PBEsol gives the neutral Ga_i defect in Au6 Ca1 Ga2 [P-31m] (27-atom cell, from the pure elements) a formation energy of -0.1 eV.

HSE06 predicts that the neutral Ta_V defect in Ta1 V1 W4 [P4/mmm] (24-atom cell, from the pure elements) (remark: doubtful: it includes the strain energy of another functional's geometry) has a formation energy of 0.1 eV.

PET-OMat-S (machine-learned potential) gives a neutral Ba vacancy in Ba2Pd6SiAs [R-3m] (30-atom cell, from the pure elements) a formation energy of 3.4 eV.

r2SCAN gives the neutral V_Hf defect (next to 6 C) in Al1 C1 Hf3 N1 [P-3m1] (48-atom cell, from the pure elements) a formation energy of 7.7 eV.

HSE06 predicts that the neutral V_Al defect (2-fold site) in Al5 Ru1 [I4/mcm] (24-atom cell, Ru-rich) (remark: doubtful: it includes the strain energy of another functional's geometry) has a formation energy of 1.9 eV.

r2SCAN gives the neutral V_Mo defect in Mo1 Pt1 [Pmma] (Mo-rich) a formation energy of 1.8 eV.

r2SCAN predicts that the neutral V_Zn defect in Cd1 Mg30 O32 Zn1 [P4/mmm] (Zn-rich) has a formation energy of 4.9 eV.

r2SCAN+rVV10 predicts that a neutral S vacancy in Al4(P2S6)3 [C2] (site 4c at 0.08 0.02 0.76, S-rich) has a formation energy of 1.0 eV.

PET-MAD-S 1.6 (machine-learned potential) predicts that a neutral Nb-on-Rh antisite in Nb3Rh [P4/mmm] (32-atom cell, Nb-rich) has a formation energy of -0.3 eV.

r2SCAN predicts that the neutral V_Cu defect in stannite-type Cu2HgSnSe4 (Cu-rich) has a formation energy of 0.5 eV.

MACE-MPA-0 (machine-learned potential) gives a neutral Pd vacancy (site 2 of 3) in Ba2Pd4InSn3 [P-4m2] (30-atom cell, from the pure elements) a formation energy of 1.2 eV.

r2SCAN+rVV10 gives a neutral Tl vacancy in KTlBr4 [I4mm] (Tl-rich) a formation energy of 2.6 eV.

HSE06 gives the neutral Ti_Mo defect in Mo1 Si2 Ti2 [P4/mbm] (40-atom cell, from the pure elements) (remark: doubtful: it includes the strain energy of another functional's geometry) a formation energy of -0.3 eV.

r2SCAN predicts that a neutral O vacancy (site 2 of 2) in MgMnSe2O8 [I-4m2] (36-atom cell, from the pure elements) has a formation energy of 0.8 eV.

mBEEF predicts that the neutral V_Al defect in Al1 In5 P5 Sb1 [P3m1] (48-atom cell, from the pure elements) (remark: doubtful: it includes the strain energy of another functional's geometry) has a formation energy of 4.1 eV.

r2SCAN gives the neutral V_Sn defect in Ba3 Sn5 [Cmcm] (site 4c at 0 0.55 0.25, Sn-rich) a formation energy of 0.9 eV.